Calculated properties

formula & symmetry & functional & electron–phonon mass-enhancement parameter λ & relative contribution of the three lowest phonon branches to λ [%] & critical temperature for superconductivity [K] & anisotropic superconducting transition temperature [K] & Sommerfeld constant γ including the electron-phonon factor (1 + λ) [mJ/(K² mol of formula units)] & N(E_F) for both spins [per eV per atom] \\
\hline
CaGe & Cmcm, orthorhombic & r2SCAN & 0.27 & 33 & 0.00 & 0.00 & 1.9 & 0.32 \\